Simulation summary

- La3SnN (Pm-3m): r²SCAN net moment 0.00 μB/formula unit
- MnFe5Ir2 (P4/mmm, no. 123): r²SCAN total spin moment 11.03 μB/formula unit
- Ba6RhPd2Ag (R3, no. 146): r²SCAN M_tot per f.u. 0.45 μB
- Na2HfCl6 (P-31m): r2SCAN+rVV10 net magnetic moment 0.00 μB/formula unit
- La3CrS6 (Pnnm, no. 58): r²SCAN total magnetic moment 3.0 μB per formula unit
- Fe4Pt3Co (C2/m, no. 12): r²SCAN (remark: another spin order may be lower) total moment μ_tot 15.40 μB per formula unit
- AgCo4 (I4/m, no. 87): LDA (remark: another spin order may be lower) magnetic moment 6.57 μB per formula unit
- Sc2Ti3Ir (R-3m, no. 166): LDA (remark: another spin order may be lower) total spin moment 1.30 μB/formula unit
- NaCd11 (I4_1/amd, no. 141): r²SCAN net magnetic moment 0.00 μB per formula unit
- CaThPd6B (R3m, no. 160): r²SCAN total spin moment 0.00 μB/formula unit
- Pt3CuNi4 (Pmm2, no. 25): GGA-PBEsol (remark: another spin order may be lower) total magnetic moment 3.48 μB per formula unit
- Be16GeSi15As32 (I-4): r2SCANh magnetic moment 0.00 μB/formula unit